Task: estimate the r2SCAN meta-GGA result for tetragonal zirconium titanium copper germanide ZrTiCu2Ge4 (space group P4mm).
Answer: NN Cu–Ge separation 2.46 angstrom, d_NN(Ge–Ge) 2.64 angstrom, NN Ti–Ge separation 2.73 angstrom and NN Zr–Ge separation 2.78 angstrom

Q: What does r2SCAN meta-GGA give for Zr6Zn6N (space group Fd-3m)?
A: The NN Zr–N separation is 2.29 angstrom and the d_NN(Zn–Zn) is 2.58 angstrom.